First-principles data

compound & symmetry & theory & result \\
\hline
C$_{3}$I$_{2}$Sr$_{3}$ & Cmcm, orthorhombic & r²SCAN+rVV10 & cell volume V (32 atoms) 817.0 Å³ \\
BaIn$_{2}$S$_{2}$Te$_{2}$ & Cccm, orthorhombic & r²SCAN+rVV10 & cell volume V (Z = 4) 933.2 Å³ \\
AlCu$_{2}$Pt$_{3}$ & Cmmm, orthorhombic & HSE06 hybrid DFT & cell volume V 329.2 Å³; number of formula units Z 4; volume per atom 13.72 Å³ \\
AcCe$_{2}$Na$_{3}$Te$_{6}$ & C2/m, monoclinic & r²SCAN+rVV10 & cell volume V (Z = 2) 826.6 Å³ \\